[r2SCAN] Ni6CuAg2In3 (space group P-6m2): unit cell volume = 189.0 Å³, number of formula units Z = 1
[revPBE] cubic SrSnO3 (space group Pm-3m): cell volume V (5 atoms) = 70.38 Å³, volume per atom = 14.08 Å³
[SevenNet-l3i5 (machine-learned potential)] Pb2HgS2Cl2 (space group C2/m): conventional cell volume = 452.5 Å³, number of formula units Z = 2
[rVV10] N2Se3O2 (space group C2/c) (remark: doubtful): conventional cell volume (Z = 4) = 504.1 Å³
[r2SCAN+rVV10] CaNi(CN)2 (space group Cm): unit cell volume (12 atoms) = 165.0 Å³, volume per atom = 13.75 Å³
[r2SCAN] GaAlN2 (space group P4/mmm): volume of the unit cell = 35.39 Å³, number of atoms in the cell = 4
[r2SCAN+rVV10] Sn8Te7S (space group R3m): conventional cell volume (hexagonal axes, 48 atoms) = 1504 Å³
[PET-OMat-S (machine-learned potential)] La2FeAl3 (space group R-3m): volume of the conventional unit cell (hexagonal axes) = 381.9 Å³, number of atoms in the cell = 18